Crystal & Space group & Functional & Result \\
\hline
C8H8Br2CoN4 & I4122, tetragonal & r2SCAN+rVV10 & hull distance 223 meV per atom; cohesion energy 4.77 eV/atom; volumetric mass density 2.30 g/cm^3 \\
CaBiCoO5 & P21/c, monoclinic & r2SCAN+U & hull distance 113 meV per atom; volumetric mass density 5.30 g/cm^3; formation energy with SOC -1.556 eV/atom \\
C6H6AgNO4 & P21/c, monoclinic & r2SCAN+rVV10 & hull distance 301 meV per atom; cohesion energy 4.81 eV/atom; volumetric mass density 2.58 g/cm^3 \\
Cs6H4S & Cmcm, orthorhombic & r2SCAN+rVV10 & hull distance 24 meV per atom; cohesion energy 2.10 eV/atom; volumetric mass density 3.74 g/cm^3 \\
TlInGeCl6 & P312 & r2SCAN+rVV10 & hull distance 52 meV per atom; cohesion energy 3.09 eV/atom; volumetric mass density 3.76 g/cm^3; formation energy with SOC -1.186 eV/atom \\
Sr4CaF10 & I4/m & r2SCAN & hull distance 8 meV per atom; cohesion energy 5.44 eV/atom; volumetric mass density 4.12 g/cm^3 \\
Cu6NbVSe8 & P-42m, tetragonal & r2SCAN & hull distance 0.0 meV per atom; cohesion energy 4.01 eV/atom; volumetric mass density 5.41 g/cm^3 \\
MnRuO4 & I41md, tetragonal & r2SCAN+U & hull distance 8 meV per atom; volumetric mass density 6.06 g/cm^3 \\